DFT results

crystal  symmetry  functional  energy width ΔE of the transparent range above the lowest plasmon resonance [eV]  width of the energy window where the principal components of Re ε differ in sign [eV]  C*ab  CIELAB lightness  a* value  color coordinate b*
MgAl5O8  F-43m  DFT-r2SCAN  0.00  0.00  38  28  32  21